DFT results

MnO (space group P42/mnm) / r2SCAN / theoretical density: 4.36 g cm⁻³ / energy relative to competing phases: 42 meV atom⁻¹ / cohesive energy E<sub>c</sub>: 4.90 eV per atom; vs observed: MnO (cubic, Fm-3m): density 5.37 g/cm³ (298 K); MnO (rock-salt, Fm-3m): cohesive energy 4.75 eV per atom